First-principles data

According to WC, Ti3Si3Mo2Ru4 (space group I4/mmm, No. 139) (remark: doubtful: it includes the strain energy of another functional's geometry) has an alloy formation enthalpy from the P4/mmm parent compounds Ti3MoRu2 and Si3MoRu2 of -140.0 meV/atom.